{"compound": "ZrPd5Zn4", "space_group": "P4/mmm", "method": "DFT (r2SCAN)", "electrons per atom (filled shells, Zr 4d)": 3.0, "band centre from the Fermi level (filled shells, Zr 4d) [eV]": -2.19, "electrons per atom (filled shells, Pd 4d)": 9.5, "band centre from the Fermi level (filled shells, Pd 4d) [eV]": -3.42, "electrons per atom (filled shells, Zn 3d)": 10, "band centre from the Fermi level (filled shells, Zn 3d) [eV]": -7.50}
{"compound": "LaNiRhGaP", "space_group": "P4/nmm", "method": "DFT (r2SCAN)", "electrons per atom (filled shells, La 5d)": 2.3, "band centre from the Fermi level (filled shells, La 5d) [eV]": -2.87, "electrons per atom (filled shells, La 4f)": 0.2, "band centre from the Fermi level (filled shells, La 4f) [eV]": -2.08, "electrons per atom (filled shells, Ni 3d)": 8.8, "band centre from the Fermi level (filled shells, Ni 3d) [eV]": -2.01}
{"compound": "C14H11N3O5", "space_group": "P-1", "method": "r2SCAN+rVV10", "electrons per atom (filled shells, N 2p)": 2.3, "band centre from the valence band top (filled shells, N 2p) [eV]": -6.92}
{"compound": "ReNClF5", "space_group": "P2_1/m", "method": "r2SCAN+rVV10", "electrons per atom (filled shells, Re 5d)": 3.8, "band centre from the valence band top (filled shells, Re 5d) [eV]": -5.12, "electrons per atom (filled shells, N 2p)": 3.3, "band centre from the valence band top (filled shells, N 2p) [eV]": -4.00, "electrons per atom (filled shells, Cl 3p)": 4.4, "band centre from the valence band top (filled shells, Cl 3p) [eV]": -2.81}
{"compound": "Sr2YBiO6", "space_group": "Pn-3", "method": "DFT (r2SCAN)", "electrons per atom (filled shells, O 2p)": 5.1, "band centre from the valence band top (filled shells, O 2p) [eV]": -1.35}
{"compound": "SrPt2Si", "space_group": "P6_222", "method": "DFT (r2SCAN)", "electrons per atom (filled shells, Pt 5d)": 9.1, "band centre from the Fermi level (filled shells, Pt 5d) [eV]": -3.64, "electrons per atom (filled shells, Si 3p)": 3.0, "band centre from the Fermi level (filled shells, Si 3p) [eV]": -3.95}
{"compound": "Pd5AuP", "space_group": "P4/mmm", "method": "DFT (r2SCAN)", "electrons per atom (filled shells, Pd 4d)": 9.3, "band centre from the Fermi level (filled shells, Pd 4d) [eV]": -2.82, "electrons per atom (filled shells, Au 5d)": 9.7, "band centre from the Fermi level (filled shells, Au 5d) [eV]": -3.98, "electrons per atom (filled shells, P 3p)": 3.3, "band centre from the Fermi level (filled shells, P 3p) [eV]": -5.61}
{"compound": "Ca5AuGa4", "space_group": "P4/mmm", "method": "DFT (r2SCAN)", "electrons per atom (filled shells, Au 5d)": 9.8, "band centre from the Fermi level (filled shells, Au 5d) [eV]": -4.51, "electrons per atom (filled shells, Ga 4s)": 1.6, "band centre from the Fermi level (filled shells, Ga 4s) [eV]": -5.87, "electrons per atom (filled shells, Ga 4p)": 2.7, "band centre from the Fermi level (filled shells, Ga 4p) [eV]": -1.49}
{"compound": "CsLaCdO3", "space_group": "P21/m", "method": "DFT (r2SCAN)", "electrons per atom (filled shells, Cs 5p)": 5.9, "band centre from the valence band top (filled shells, Cs 5p) [eV]": -7.45, "electrons per atom (filled shells, La 5d)": 1.2, "band centre from the valence band top (filled shells, La 5d) [eV]": -1.48, "electrons per atom (filled shells, La 4f)": 0.2, "band centre from the valence band top (filled shells, La 4f) [eV]": -0.56}
{"compound": "Nb4InC2S", "space_group": "P-6m2", "method": "DFT (r2SCAN)", "electrons per atom (filled shells, Nb 4d)": 4.1, "band centre from the Fermi level (filled shells, Nb 4d) [eV]": -3.63, "electrons per atom (filled shells, In 5s)": 1.1, "band centre from the Fermi level (filled shells, In 5s) [eV]": -5.95, "electrons per atom (filled shells, In 5p)": 2.1, "band centre from the Fermi level (filled shells, In 5p) [eV]": -3.17}
{"compound": "Sc2Co5GeB2", "space_group": "P4/mbm", "method": "DFT (r2SCAN)", "electrons per atom (filled shells, Sc 3d)": 2.0, "band centre from the Fermi level (filled shells, Sc 3d) [eV]": -2.66, "electrons per atom (filled shells, Co 3d)": 7.9, "band centre from the Fermi level (filled shells, Co 3d) [eV]": -2.12, "electrons per atom (filled shells, Ge 4s)": 1.4, "band centre from the Fermi level (filled shells, Ge 4s) [eV]": -9.75}
{"compound": "Pd8Pt2Sb", "space_group": "C2/m", "method": "DFT (r2SCAN)", "electrons per atom (filled shells, Sb 5p)": 3.0, "band centre from the Fermi level (filled shells, Sb 5p) [eV]": -4.92}